Simulation summary

Crystal  Space group  expt.  Functional  Result
Sr2AuBi2  C2/m  -  r2SCAN+rVV10  E_hull 71 meV/atom; E_coh per atom 3.39 eV/atom; total DOS at the Fermi energy 0.13 per eV per atom; γ_band 1.55 mJ/(mol K²); ρ 8.32 g/cm3; SOC-corrected formation energy -0.828 eV/atom
Ca3Pd2Zn2As4  P-3m1  -  r2SCAN  E_hull 22 meV/atom; E_coh per atom 3.56 eV/atom; total DOS at the Fermi energy 0.36 per eV per atom; γ_band 9.2 mJ/(mol K²); ρ 5.43 g/cm3
DyCrB4  Pbam  -  r2SCAN  E_hull 0.0 meV/atom; total DOS at the Fermi energy 0.04 per eV per atom; γ_band 0.54 mJ/(mol K²); ρ 7.28 g/cm3; net magnetic moment excluding 4f moments 0.00 μB per formula unit
La4AsTe3  R-3m  -  r2SCAN+rVV10  E_hull 7 meV/atom; E_coh per atom 5.31 eV/atom; total DOS at the Fermi energy 0.50 per eV per atom; γ_band 9.36 mJ/(mol K²); ρ 6.45 g/cm3; SOC-corrected formation energy -1.865 eV/atom
Mn2FeGa  Fm-3m  -  r2SCAN  E_hull 63 meV/atom; E_coh per atom 3.58 eV/atom; total DOS at the Fermi energy 0.56 per eV per atom; γ_band 5.24 mJ/(mol K²); ρ 7.39 g/cm3
Ba6IrAu3  P21/c  -  r2SCAN  E_hull 14 meV/atom; E_coh per atom 3.51 eV/atom; total DOS at the Fermi energy 0.57 per eV per atom; γ_band 13.4 mJ/(mol K²); ρ 6.72 g/cm3; SOC-corrected formation energy -0.529 eV/atom
ordered TiIn0.8Al0.2  P4/mmm  -  r2SCAN  E_hull 5 meV/atom; E_coh per atom 3.96 eV/atom; total DOS at the Fermi energy 0.59 per eV per atom; γ_band 2.78 mJ/(mol K²); ρ 6.50 g/cm3
Y3RhIr2In3  P-62m  -  r2SCAN  E_hull 0.0 meV/atom; E_coh per atom 5.19 eV/atom; total DOS at the Fermi energy 0.61 per eV per atom; γ_band 12.96 mJ/(mol K²); ρ 9.59 g/cm3; SOC-corrected formation energy -0.816 eV/atom
Y9Mg5Ni4  P4/mmm  -  r2SCAN  E_hull 1 meV/atom; E_coh per atom 3.80 eV/atom; total DOS at the Fermi energy 0.75 per eV per atom; γ_band 32.0 mJ/(mol K²); ρ 4.40 g/cm3
Ba5BiPo4O15  C2/m  -  r2SCAN  E_hull 0.0 meV/atom; E_coh per atom 4.51 eV/atom; total DOS at the Fermi energy 0.08 per eV per atom; γ_band 4.8 mJ/(mol K²); ρ 7.71 g/cm3; SOC-corrected formation energy -1.840 eV/atom
TiNiGe  Pnma  density = 7.11 g/cm³ (NiTiSi type, 293 K, X-ray density, X-ray diffraction)  r2SCAN  E_hull 48 meV/atom; E_coh per atom 5.11 eV/atom; total DOS at the Fermi energy 0.12 per eV per atom; γ_band 0.84 mJ/(mol K²); ρ 7.23 g/cm3
Fe5GaGe2  I4/mmm  -  r2SCAN  E_hull 104 meV/atom; E_coh per atom 4.23 eV/atom; total DOS at the Fermi energy 0.54 per eV per atom; γ_band 10.16 mJ/(mol K²); ρ 7.98 g/cm3
NaPdPb  Fmmm  -  r2SCAN  E_hull 0.0 meV/atom; E_coh per atom 3.00 eV/atom; total DOS at the Fermi energy 0.40 per eV per atom; γ_band 2.85 mJ/(mol K²); ρ 8.35 g/cm3; SOC-corrected formation energy -0.330 eV/atom
Au3InSb2  I4/mmm  -  r2SCAN  E_hull 30 meV/atom; E_coh per atom 3.06 eV/atom; total DOS at the Fermi energy 0.38 per eV per atom; γ_band 5.40 mJ/(mol K²); ρ 11.32 g/cm3; SOC-corrected formation energy -0.095 eV/atom
BaCuTe2S4  I-42m  -  r2SCAN  E_hull 113 meV/atom; E_coh per atom 3.41 eV/atom; total DOS at the Fermi energy 0.43 per eV per atom; γ_band 8.08 mJ/(mol K²); ρ 4.94 g/cm3; SOC-corrected formation energy -0.629 eV/atom
SrCu6Al6  Immm  -  r2SCAN  E_hull 78 meV/atom; E_coh per atom 3.86 eV/atom; total DOS at the Fermi energy 0.28 per eV per atom; γ_band 8.5 mJ/(mol K²); ρ 5.44 g/cm3
SrPdPtBi2  P2_1/m  -  r2SCAN+rVV10  E_hull 8 meV/atom; E_coh per atom 4.16 eV/atom; total DOS at the Fermi energy 0.43 per eV per atom; γ_band 5.10 mJ/(mol K²); ρ 10.64 g/cm3; SOC-corrected formation energy -0.568 eV/atom
ZrCoGa  P-62m  -  r2SCAN  E_hull 5 meV/atom; E_coh per atom 4.94 eV/atom; total DOS at the Fermi energy 0.60 per eV per atom; γ_band 4.23 mJ/(mol K²); ρ 7.86 g/cm3
La4NiSn8  Pmm2  -  r2SCAN  E_hull 13 meV/atom; E_coh per atom 4.28 eV/atom; total DOS at the Fermi energy 0.37 per eV per atom; γ_band 11.3 mJ/(mol K²); ρ 7.09 g/cm3; SOC-corrected formation energy -0.711 eV/atom
Mg2Rh5B2P  P4/mbm  -  r2SCAN  E_hull 0.0 meV/atom; E_coh per atom 5.31 eV/atom; total DOS at the Fermi energy 0.41 per eV per atom; γ_band 9.8 mJ/(mol K²); ρ 8.27 g/cm3
Pt5Zn2Sn  Pbam  -  r2SCAN  E_hull 18 meV/atom; E_coh per atom 4.82 eV/atom; total DOS at the Fermi energy 0.18 per eV per atom; γ_band 3.36 mJ/(mol K²); ρ 16.48 g/cm3; SOC-corrected formation energy -0.456 eV/atom
TiTa2S6  C2/m  -  r2SCAN+rVV10  E_hull 15 meV/atom; E_coh per atom 5.75 eV/atom; total DOS at the Fermi energy 0.41 per eV per atom; γ_band 8.73 mJ/(mol K²); ρ 5.59 g/cm3; SOC-corrected formation energy -1.297 eV/atom
Zr3Cu2Zn9  Immm  -  r2SCAN  E_hull 24 meV/atom; E_coh per atom 2.99 eV/atom; total DOS at the Fermi energy 0.40 per eV per atom; γ_band 13.0 mJ/(mol K²); ρ 7.62 g/cm3
V2Ni3Ga  Cmmm  -  r2SCAN  E_hull 69 meV/atom; E_coh per atom 4.57 eV/atom; total DOS at the Fermi energy 0.62 per eV per atom; γ_band 8.82 mJ/(mol K²); ρ 7.95 g/cm3